Calculated properties

crystal & space group & method & computed smallest direct gap [eV] & expt. \\
\hline
LiCoCl3 & P21/m & HSE06 & 4.55 & - \\
Hg2IrF8 & C2/m & HSE06 & 2.09 & - \\
Y2P4O13 & C2/c & HSE06 & 7.37 & - \\
Hg3Se2Br2 & C2/m & SCAN & 1.81 & band gap = 2.22 eV (direct) \\